Mn2Al3Si3O11(OH)3 in P21/m by r2SCAN+U, at 300 K with vibrations -> unit-cell volume 461.0 Å³, number of formula units Z 2
FeVNb in Imma by HSEsol -> unit-cell volume 158.9 Å³, number of atoms in the cell 12
half-Heusler TiNiSb by AM05 -> unit-cell volume 201.9 Å³, number of atoms in the cell 12
CaFrBO3 in P2_13 by r2SCAN -> unit-cell volume 443.8 Å³, number of formula units Z 4
LiSrSb in P4/nmm by HSE12 -> unit-cell volume 166.0 Å³, number of formula units Z 2, volume per atom 27.66 Å³
AlZnY2SiAsO2 in R3m by r2SCAN+rVV10 -> unit-cell volume (hexagonal axes) 415.2 Å³, number of formula units Z 3
InWTi2 in P4/mmm by r2SCAN -> unit-cell volume 69.60 Å³, number of formula units Z 1
MoAg6Br12 in R-3 by r2SCAN+rVV10 -> unit-cell volume (hexagonal axes) 1521 Å³, number of formula units Z 3, volume per atom 26.68 Å³
GeBi2Te4 in R3m by optB88-vdW -> unit-cell volume (hexagonal axes, Z = 3) 728.9 Å³
SnTiCd2O6 in R3 by LDA -> unit-cell volume (hexagonal axes, 30 atoms) 357.9 Å³
Ti2Sm2O5S2 in I4/mmm by PBE -> unit-cell volume 341.9 Å³, number of atoms in the cell 22
Sr2GeO4 in P-3m1 by r2SCAN -> unit-cell volume 240.5 Å³, number of formula units Z 2